## Ru2Be17 (R-3m)
a learned potential, harmonic, on a structure that the potential relaxed and DFT didn't results
ω_upper/ω_lower of the lowest phonon gap (MLIP, 1 if none): 1.07
EZP (ML potential): 91.5 meV atom⁻¹
MLIP vibrational entropy S_vib at 298 K: 222 J/(mol K)